Simulation summary

When hydrogen replacing oxygen in a-Hf33.33O66.67 (mean across sites, Fermi energy at the valence band edge, with molecular H2 and molecular O2 as reference states) is calculated with DFT-r2SCAN (remark: the same calculation in HSE06 failed its lab check; a learned potential made the glass), the formation energy (charge +1) is 1.79 eV, the formation energy (charge 0) is 5.78 eV and the formation energy (charge -1) is 9.60 eV.
When carbon replacing tantalum in a-O71.43Ta28.57 (mean over sites, Fermi level at the valence band's top, against graphite and bcc Ta) is calculated with DFT-r2SCAN (remark: the same calculation in HSE06 failed its lab check; a learned potential made the glass), the formation energy (charge 0) is 8.34 eV, the formation energy (charge -1) is 8.81 eV, the formation energy (charge -2) is 12.73 eV and the formation energy (charge -3) is 16.22 eV.
When chlorine replacing oxygen in a-O66.67Sn33.33 (mean across sites, Fermi energy at the valence band edge, with molecular Cl2 and molecular O2 as reference states) is calculated with DFT-r2SCAN (remark: the same calculation in HSE06 failed its lab check; a learned potential made the glass), the formation energy (charge +1) is 0.36 eV.
We ran DFT-r2SCAN on antimony replacing silicon in a-Hf16.67O66.67Si16.67 (average over sites, Fermi level at the valence band maximum, referenced to rhombohedral Sb and to Si) (remark: the same calculation in HSE06 failed its lab check; a learned potential made the glass) and found that its formation energy (charge +1) is 4.20 eV, its formation energy (charge 0) is 6.04 eV and its formation energy (charge -1) is 7.33 eV.
When Y on La's site in amorphous La2Hf2O7 (mean over sites, Fermi level at the valence band's top, against hcp Y and double hcp La) is calculated with DFT-r2SCAN (remark: the same calculation in HSE06 failed its lab check; a learned potential made the glass), the formation energy (charge +1) is -0.26 eV, the formation energy (charge 0) is -0.11 eV and the formation energy (charge -1) is 3.80 eV.